Computed values

r2SCAN meta-GGA run on Cu2Ta4O11 (C2/c) finished: unit cell volume = 835.7 Å³, number of formula units Z = 4
r2SCAN meta-GGA run on KTlS (P3m1) finished: unit cell volume = 96.10 Å³, number of atoms in the cell = 3
HSE06+D3 run on ScCl3 (Pmmn) finished: unit-cell volume (Z = 2) = 216.4 Å³
r2SCAN meta-GGA run on Be35WSe36 (P3m1) finished: volume of the conventional unit cell = 1255 Å³, number of atoms in the cell = 72
PET-OMAD-S (machine-learned potential) run on In2SbCl (R-3m) finished: unit cell volume (hexagonal axes) = 335.4 Å³, number of formula units Z = 3
DFT (PBEsol) run on Ca3GeAs (Pm-3m) finished: cell volume = 159.7 Å³, number of atoms in the cell = 5, volume per atom = 31.94 Å³
CHGNet 0.3.0 (machine-learned potential) run on TiRh2In (Fm-3m) finished: unit cell volume = 255.1 Å³, number of atoms in the cell = 16
rSCAN run on Rb2HgGeSe4 (I-42m) finished: unit cell volume (Z = 2) = 481.3 Å³
PBE+D3(BJ) run on PbFCl-type CaHBr finished: volume of the unit cell = 113.8 Å³, number of formula units Z = 2
DFT-LDA run on CrH2 (Fm-3m) (remark: not the ground state) finished: unit cell volume = 64.48 Å³, number of atoms in the cell = 12
r2SCAN+U run on MnCrSbF6 (C2/c) finished: unit cell volume = 586.4 Å³, number of formula units Z = 4, volume per atom = 16.29 Å³
r2SCAN meta-GGA run on ScHf3Ti2 (P-62m) finished: unit cell volume = 126.6 Å³, number of atoms in the cell = 6